First-principles data

Rb2US4 in I4/mmm / r2SCAN+rVV10 / cell volume (14 atoms): 434.3 Å³
PdAuIn2 in P-3m1 / r²SCAN / unit cell volume: 85.16 Å³ / number of atoms in the cell: 4
Ga3Bi3Te4Se2 in P-1 / r²SCAN / unit cell volume: 354.9 Å³ / number of atoms in the cell: 12 / volume per atom: 29.57 Å³
Ca2ZrSnN4 in P2/m / GGA-PBEsol / unit cell volume: 104.6 Å³ / number of formula units Z: 1
Hf2VC3 in C2/m / GGA-PBE / unit-cell volume (24 atoms): 273.1 Å³
WTiO4 in C2/m / GGA-PBE / unit cell volume (24 atoms): 284.5 Å³
zinc-blende AlAs / LDA / unit cell volume: 181.1 Å³ / number of formula units Z: 4 / volume per atom: 22.63 Å³
LiScNiGe in F-43m / GGA-PBEsol / conventional cell volume: 213.9 Å³ / number of atoms in the cell: 16
Ca3NP in P63/mmc / HSE / unit-cell volume (10 atoms): 213.5 Å³ / volume per atom: 21.35 Å³
V2FeNiSn2 in I-42d / GGA-PBEsol / cell volume V (24 atoms): 381.3 Å³ / volume per atom: 15.89 Å³
LiGeSbSe3 in P3m1 / r2SCAN+rVV10 / unit-cell volume (Z = 1): 136.7 Å³ / volume per atom: 22.78 Å³
ThAsSe in P4/nmm / GGA-PBEsol / unit-cell volume (6 atoms): 140.2 Å³
In3GaN2As2 in P3m1 / MACE-MPA-0 (machine-learned potential) / unit-cell volume: 166.5 Å³ / number of formula units Z: 1
K2HgSnBr6 in P4/mmm / GGA-PBE / cell volume V: 375.6 Å³ / number of atoms in the cell: 10
Mn4Fe8Co3Ni in I4mm / MEAM (force field) (remark: doubtful: it relaxed to a cell whose proportions differ from the given one's by over 8%) / volume of the conventional unit cell (Z = 2): 373.2 Å³
AuSn3Se2 in P-3m1 / r2SCAN+rVV10 / conventional cell volume (6 atoms): 148.1 Å³
B2Al5As4Bi3 in R3m / r²SCAN / unit cell volume (hexagonal axes, 42 atoms): 999.4 Å³ / volume per atom: 23.80 Å³
In4AlP2Sb3 in R3m / MACE-MPA-0 (machine-learned potential) / cell volume (hexagonal axes): 916.7 Å³ / number of formula units Z: 3
ordered ZrSe0.5S0.5 in Imma / HSE / volume of the conventional unit cell: 305.0 Å³ / number of atoms in the cell: 16 / volume per atom: 19.06 Å³
Ti3Zn2B5 in Cmcm / GGA-PBE / unit cell volume: 407.6 Å³ / number of atoms in the cell: 40
La2O2Te in I4/mmm / GGA-PBE / unit-cell volume (Z = 2): 225.7 Å³
ScInN2 in C2/m / GGA-PBEsol / cell volume: 190.0 Å³ / number of formula units Z: 4
InAlAsSb in Pmmn / PET-OMAD-S (machine-learned potential) (remark: doubtful: it relaxed to a cell whose proportions differ from the given one's by over 8%) / volume of the unit cell: 179.0 Å³ / number of formula units Z: 2 / volume per atom: 22.37 Å³
KLaTi2O6 in Pmm2 / PET-MAD-S 1.6 (machine-learned potential) / unit cell volume (Z = 1): 119.1 Å³